compound  space group  case  functional  remark  defect formation energy [eV]
BaIr2B2  I4/mmm  neutral Ba vacancy, 25-atom supercell, elemental reference states  PET-OMAD-S (machine-learned potential)  -  2.5
L12 ScIn3  -  neutral In vacancy, In-rich growth conditions  DFT (r2SCAN)  -  0.4
BaSr3Ti4O12  P4/mmm  neutral O vacancy, 2h site at (0.5, 0.5, 0.25), O-rich conditions  DFT (r2SCAN)  -  4.7
Sr6TaO8  Fm-3m  neutral Sr vacancy, Sr-rich growth conditions  DFT (r2SCAN)  -  0.1
LaPtAlSi2  I4mm  neutral interstitial La, 45-atom supercell, elemental reference states  DFT (r2SCAN)  -  4.4
Pd3Au  I4/mmm  neutral Pd vacancy (site 1 of 2), 32-atom cell, Au-rich  DFT (PBEsol)  -  1.2
K2Pd3Se4  Fddd  neutral Pd antisite on the Se site, 36-atom supercell, elemental reference states  hybrid DFT (HSE06)  doubtful: it includes the strain energy of another functional's geometry  2.1
Ti3TaWC5  R3m  neutral C vacancy (site 2 of 5), 40-atom cell, from the pure elements  PET-OMat-S (machine-learned potential)  -  0.6